First-principles data

With r2SCAN+rVV10, we obtain for Hg2SIBr in C2/m a unit cell volume of 621.2 Å³, a number of atoms in the cell of 20 and a volume per atom of 31.06 Å³.

Calculations on BSi2As in I-42d with r²SCAN yield a unit cell volume of 259.7 Å³, a number of atoms in the cell of 16 and a volume per atom of 16.23 Å³.

Calculations on LiNa2CuO2 (lithium sodium copper oxide) in I4/mmm with SevenNet-l3i5 (machine-learned potential) yield a volume of the conventional unit cell of 171.6 Å³, a number of formula units Z of 2 and a volume per atom of 14.30 Å³.

With PBE, we obtain for TlCuZrS3 (thallium copper zirconium sulfide) in Cmcm a volume of the conventional unit cell (24 atoms) of 528.2 Å³.

Calculations on the Y-Pd-Al compound YPd9Al2 in P4/mmm with r²SCAN yield a cell volume V (Z = 1) of 184.9 Å³ and a volume per atom of 15.41 Å³.

Calculations on CsTe4 in P21/c with HSEsol yield a cell volume V (Z = 4) of 795.4 Å³.

Calculations on the Fe-In compound FeIn4 in Im-3m with HSEsol (remark: doubtful) yield a unit cell volume (Z = 2) of 234.5 Å³ and a volume per atom of 23.45 Å³.

With mBEEF, we obtain for CsLiH2 (cesium lithium hydride) in R3m a unit cell volume (hexagonal axes) of 243.8 Å³ and a number of formula units Z of 3.

Calculations on Sr2GaOsO6 (strontium gallium osmium oxide) in C2 with r2SCAN+rVV10 yield a conventional cell volume (Z = 4) of 476.4 Å³.

Calculations on the Mg-Ag-Al-Ga compound Mg12Ag2AlGa in Cmmm with PBEsol yield a volume of the unit cell of 654.8 Å³ and a number of atoms in the cell of 32.

Calculations on Nb5C4N in R-3m with r²SCAN yield a cell volume (hexagonal axes, 30 atoms) of 335.0 Å³.

With r2SCANh, we obtain for NaAu3O4 in Pm-3n a volume of the conventional unit cell (16 atoms) of 206.2 Å³ and a volume per atom of 12.89 Å³.

With r²SCAN, we obtain for Hf5TiC4 (hafnium titanium carbide) in C2/m a unit cell volume of 287.4 Å³, a number of formula units Z of 2 and a volume per atom of 14.37 Å³.

With r2SCANh, we obtain for In3AgLa6Te2Se12 in P3 a unit cell volume of 685.4 Å³ and a number of atoms in the cell of 24.

With SevenNet-l3i5+D3(BJ) (machine-learned potential), we obtain for Zn3Hg2Se4Te in R3m a unit-cell volume (hexagonal axes) of 794.8 Å³, a number of formula units Z of 3 and a volume per atom of 26.49 Å³.

Calculations on LiMgAlO3 (lithium magnesium aluminum oxide) in Imm2 with r²SCAN yield a unit cell volume of 99.06 Å³ and a number of formula units Z of 2.

Calculations on α-Sn in Fd-3m with MS2 yield a unit cell volume of 277.8 Å³, a number of atoms in the cell of 8 and a volume per atom of 34.72 Å³.

With r²SCAN, we obtain for Heusler MnFe2Si a conventional cell volume (Z = 4) of 172.8 Å³.

With PBEsol, we obtain for the Nb-Pt compound NbPt in Pmma a cell volume (4 atoms) of 63.64 Å³ and a volume per atom of 15.91 Å³.

Calculations on In2Ni3Se2 shandite with r²SCAN yield a cell volume V (hexagonal axes) of 361.2 Å³ and a number of atoms in the cell of 21.

With r²SCAN, we obtain for the Y-Sc-Cu compound YScCu10 in Pmmm a conventional cell volume (Z = 1) of 169.2 Å³.

With LDA, we obtain for the W-Pt compound WPt8 in I4/mmm a unit cell volume (Z = 2) of 267.4 Å³ and a volume per atom of 14.86 Å³.

With LDA, we obtain for the Ca-Au-Li compound CaAuLi in Imm2 a unit cell volume (12 atoms) of 243.6 Å³ and a volume per atom of 20.30 Å³.

With PBEsol, we obtain for tungsten trioxide (WO3) in Pm-3m a unit cell volume of 54.85 Å³ and a number of atoms in the cell of 4.